DFT results

We ran DFT-r2SCAN on Y6BiAs2P3 in C2/m, no. 12 and found that its second-order elastic constant C44 is 77.5 GPa, its second-order elastic constant C55 is 47.7 GPa, its second-order elastic constant C66 is 44.4 GPa, its second-order elastic constant C15 is 14.8 GPa, its second-order elastic constant C25 is -8.4 GPa and its second-order elastic constant C35 is -7.7 GPa.